Within DFT-r2SCAN, Sc3HfGa4 (space group Pmma, #51) is found to have a shortest Sc–Ga bond length of 2.87 Å and a shortest Hf–Ga bond length of 2.90 Å.
Within r2SCAN + spin-orbit coupling, holes in SrSnS2 (space group Cm) (remark: The undoped crystal's own electrons and holes change the coefficient by 10 μV/K or more up to 10¹⁸ per cm³ at 900 K, and the second set's often at heavier doping and lower temperature too. Those values hang on the gap, and on giving electrons and holes the same relaxation time. r2SCAN usually makes a gap too narrow. HSE06 gives these bands a gap of 0.82 eV) is found to have a maximum power factor per unit relaxation time (PF/τ) at 300 K of 8.0 ×10¹⁰ W/(m K² s), a maximum power factor per unit relaxation time (PF/τ) at 600 K of 25 ×10¹⁰ W/(m K² s) and a maximum power factor per unit relaxation time (PF/τ) at 900 K of 46 ×10¹⁰ W/(m K² s).